First-principles data

Calculations on monoclinic As1 Nb2 Rb3 Se11 (#9) with r2SCAN+rVV10 shifted to the HSE06 gap yield a calculated absorption onset energy minus bandgap of 0.07 eV, a direct-transition absorption onset at α = 10 × 10⁴ cm⁻¹ of 2.07 eV, a direct optical absorption coefficient α at λ = 589 nm of 11 per μm and an ideal solar cell efficiency for a 0.5 μm thick absorber with direct absorption only of 21.3 %.
With r2SCAN shifted to the HSE06 gap, we obtain for orthorhombic Ba3 C1 Ca1 N4 (#62) a calculated absorption onset energy minus bandgap of 0.15 eV, a direct-transition absorption onset at α = 10 × 10⁴ cm⁻¹ of 3.07 eV, a direct optical absorption coefficient α at λ = 589 nm of 0.00 per μm and an ideal solar cell efficiency for a 0.5 μm thick absorber with direct absorption only of 12.9 %.
Calculations on rhombohedral H6 Rb4 Ru1 (#167) with r2SCAN shifted to the HSE06 gap yield a calculated absorption onset energy minus bandgap of 0.68 eV, a direct-transition absorption onset at α = 10 × 10⁴ cm⁻¹ of 4.25 eV, a direct optical absorption coefficient α at λ = 589 nm of 0.35 per μm and an ideal solar cell efficiency for a 0.5 μm thick absorber with direct absorption only of 12.4 %.
With r2SCAN+rVV10 shifted to the HSE06 gap, we obtain for monoclinic Hg1 K2 Se2 (#12) a calculated absorption onset energy minus bandgap of 0.56 eV, a direct-transition absorption onset at α = 10 × 10⁴ cm⁻¹ of 4.12 eV, a direct optical absorption coefficient α at λ = 589 nm of 0.00 per μm and an ideal solar cell efficiency for a 0.5 μm thick absorber with direct absorption only of 2.9 %.